DFT results

2H-AuAlO2 (P63/mmc) by r²SCAN+rVV10 => volume of the conventional unit cell 88.24 Å³, number of formula units Z 2